Simulation summary

EuO [Fm-3m], 151Eu Mössbauer spectrum by r2SCAN -> Eu isomer shift δ (vs. EuF3) -9.5 mm/s, quadrupole coupling eQV_zz at the Eu site 0.00 mm/s